| Formula | Space group | Case | Method | Result |
|---|---|---|---|---|
| PaSc2K2S6 | #12 | - | r²SCAN+rVV10 | effective density of valence states at 300 K 6.6e+20 per cm³; distance to the next valence band of its spin 2.31 eV; distance to the valence top of the other spin 2.23 eV |
| Al3Zn13 | #38 | - | DFT (r2SCAN) | mean Bader basin volume (Zn) 15.1 Å³; mean Bader basin volume (Al) 13.4 Å³ |
| Hf2Fe2Al | Cmmm | - | DFT (r2SCAN) | permittivity at 633 nm (ε1) 3.9; permittivity at 633 nm (ε2) 26 |
| CuPt2Ni | #166 | - | DFT (r2SCAN) | unscreened plasma energy of free electrons 7.07 eV; least unscreened plasma energy over polarisations 5.21 eV; plasmonic quality −ε1/ε2 at 633 nm 0.66; sunlight absorbed by an opaque piece 27 %; daylight through a 10 nm film 22 %; width of hyperbolic range 0.00 eV |
| Pd2Ni2TiHf2P4 | #6 | - | DFT (r2SCAN) | states at the Fermi level 0.14 per eV per atom |
| Tl2PdNaF6 (100) surface | #139 | 11.9 Å film | DFT (r2SCAN) | density of states within about 0.2 eV of the Fermi level 0.507 states/eV per atom |
| LaB2O4Cl | #2 | at 300 K | DFT (r2SCAN) | median free path (heat carriers) 6.0 nm; median speed (heat carriers) 3.4 km/s; median lifetime (heat carriers) 1.9 ps |
| Au6HfY | #25 | - | DFT (r2SCAN) | bulk modulus 137 GPa |